At the DFT (r2SCAN) level, Hf3Fe8Ga in R3m shows a nearest-neighbour Fe–Fe distance of 2.44 Å, a shortest Fe–Ga bond length of 2.82 Å and a shortest Hf–Fe bond length of 2.82 Å. At the hybrid DFT (HSE06) level, a disordered solid solution of Ca0.9Ba0.1MoO4 in No. 88 shows a calculated SOC-corrected band gap of 4.93 eV and a calculated Eg bowing factor of 0.25 eV. According to r2SCAN+U, Mg2TiO2(BO3) in No. 55 has a mean Bader basin volume V_Bader of Mg of 4.6 Å^3, a mean Bader basin volume V_Bader of Ti of 8.1 Å^3, a mean Bader basin volume V_Bader of B of 1.6 Å^3 and a mean Bader basin volume V_Bader of O of 13.8 Å^3. At the DFT (r2SCAN) level, SrBi3Ru4O14 in No. 5 shows a total spin magnetic moment with spin-orbit coupling of 0.62 μB per formula unit. According to DFT (r2SCAN), ScMg2Al in No. 63 has a mean Bader basin volume V_Bader of Sc of 14.7 Å^3, a mean Bader basin volume V_Bader of Mg of 9.8 Å^3 and a mean Bader basin volume V_Bader of Al of 44.8 Å^3. According to HISS, Pd2AgZn in No. 225 (at 12 GPa) has a softest optical mode frequency at q = 0 (negative if unstable) of 171.1 cm⁻¹. According to DFT (PBEsol), Ba3GeSe4 in P4/mmm has a formation enthalpy of -1.49 eV/atom. According to DFT (r2SCAN), CaGa2Ge2 in P-3m1 has a calculated band gap of 0.00 eV. At the HSEsol level, a substitutional Cd impurity at the Zn site in Mg2ZnO3 in No. 123 (1 in 8) shows a calculated largest energy gap near the Fermi level of 3.316 eV and a calculated HOMO-LUMO gap of 3.316 eV. According to r2SCAN+rVV10, C16H28Cl6MnN4 in No. 2 has an average volume per atom of 10.1 Å3/atom. At the DFT (r2SCAN) level, Li2MgHfZrN4 in P2/c shows a bulk modulus K of 164 GPa. At the SevenNet-0 (machine-learned potential) level, Sc6WO12 in No. 148 (+5.4% shear strain between [1-100] and [0001]) shows a softest optical mode frequency at q = 0 (negative if unstable) of 126.5 cm⁻¹. At the r2SCAN+rVV10 level, the NbGa3 (001)/ZnGa2Se4 (100) interface shows a shortest interatomic distance across the interface of 2.64 Å and an interface dipole barrier of -1.42 eV. At the r2SCAN+U level, CaNi2O4 in No. 62 shows a plasma frequency ωp of 1.53 eV, a √⟨v_F²⟩ of 1.80 ×10⁵ m/s, a figure of merit ρ0λ of 40.7 ×10⁻¹⁶ Ω m², an ωp,min of 0.94 eV, a highest plasma frequency ωp in any direction of 2.29 eV and a ρλ along the most favorable axis of 18.0 ×10⁻¹⁶ Ω m². At the DFT (r2SCAN) level, Ba2Pb(AsO4)2 in R-3m shows an E above hull of 11 meV atom⁻¹, a cohesive energy of 4.88 eV/atom, a ρ_calc of 6.30 g/cc and a formation energy per atom including spin-orbit coupling of -2.128 eV/atom. According to DFT (r2SCAN), Ti6Co5Zn in No. 71 has a magnetic moment of 0.36 μ_B/atom. According to hybrid DFT (HSE06), WSF4 in No. 29 has a calculated smallest direct band-gap energy Eg,dir of 4.19 eV, a calculated SOC-corrected band gap of 4.04 eV and a calculated direct gap Eg,dir with spin-orbit coupling included of 4.04 eV. At the DFT (r2SCAN) level, CaAu4Zn2 in No. 139 shows a DOS(EF) (with SOC) of 0.30 per eV per atom. According to r2SCAN+rVV10, Ba2Ag3Te4 in No. 64 has a plasma frequency ωp of 2.78 eV, a √⟨v_F²⟩ of 11.5 ×10⁵ m/s, a figure of merit ρ0λ of 73.2 ×10⁻¹⁶ Ω m², an ωp,min of 0.16 eV, a highest plasma frequency ωp in any direction of 4.77 eV and a ρλ along the most favorable axis of 24.7 ×10⁻¹⁶ Ω m². According to r2SCAN shifted to the HSE06 gap, LiCN in Pnma has a long-wavelength refractive index of 1.45, an electronic dielectric constant of 2.10, a n at 589 nm of 1.46, an optical birefringence (λ → ∞) of 0.113, an optical birefringence at 589 nm of 0.119 and a νd of 50. According to DFT (r2SCAN), Ti4Pd in No. 139 has a bulk modulus K of 126 GPa. At the r2SCAN+rVV10 level, KZnP in No. 194 shows a ρ_calc of 3.16 g/cc, a ΔE vs. competing phases of -103 meV atom⁻¹ and a cohesive energy of 2.63 eV/atom. According to DFT (r2SCAN), RhPd4Pt4 in No. 139 has a G-modulus of 80.7 GPa, a modulus of elasticity of 216 GPa, a Poisson ratio of 0.34, a ρ_calc of 16.1 g/cc, an incompressibility K of 222 GPa and a universal elastic anisotropy index of 0.55. According to LAK, V3PbC in No. 63 (at 4 GPa) has a calculated band gap of 0.00 eV. According to DFT (r2SCAN), Ag3Sn in No. 63 has an Ag 4d electron count per atom (filled states) of 9.8, a barycentre of the filled part of the Ag 4d band referenced to the Fermi energy of -5.07 eV, a Sn 5s electron count per atom (filled states) of 1.7, a barycentre of the filled part of the Sn 5s band referenced to the Fermi energy of -7.45 eV, a Sn 5p electron count per atom (filled states) of 3.2 and a barycentre of the filled part of the Sn 5p band referenced to the Fermi energy of -3.29 eV. At the SCAN level, Ca3PClBr2 in No. 123 shows an electron effective mass of 0.42 m₀. At the PET-OMat-S (machine-learned potential) level, AuCu2Sn in No. 156 shows a softest optical mode frequency at q = 0 (negative if unstable) of 40.25 cm⁻¹. At the hybrid DFT (HSE06) level, NaNi4(PO4)3 in No. 58 shows a largest absolute integrated magnetization in any Ni atomic sphere of 1.72 μ_B. According to r2SCAN with spin–orbit coupling, p-type carriers in K2ZnSb(SH)S3 in No. 2 has a largest ratio of power factor to scattering time at 300 K of 11 ×10¹⁰ W/(m K² s), a largest ratio of power factor to scattering time at 600 K of 14 ×10¹⁰ W/(m K² s) and a largest ratio of power factor to scattering time at 900 K of 17 ×10¹⁰ W/(m K² s). At the r2SCAN+U level, NiCo2SiO4 in Cm shows a saturation magnetization of 0.77 T. According to hybrid DFT (HSE06), a disordered solid solution of CuGaS0.208Te1.792 in No. 122 has a calculated SOC-corrected band gap of 1.16 eV, a calculated Eg bowing factor of 1.94 eV and a band gap bowing with SOC of 1.73 eV. According to DFT (r2SCAN), LaHfIn6 in No. 123 has a La 5d electron count per atom (filled states) of 2.5, a barycentre of the filled part of the La 5d band referenced to the Fermi energy of -2.35 eV, a La 4f electron count per atom (filled states) of 0.2, a barycentre of the filled part of the La 4f band referenced to the Fermi energy of -1.14 eV, a Hf 5d electron count per atom (filled states) of 3.2 and a barycentre of the filled part of the Hf 5d band referenced to the Fermi energy of -2.19 eV.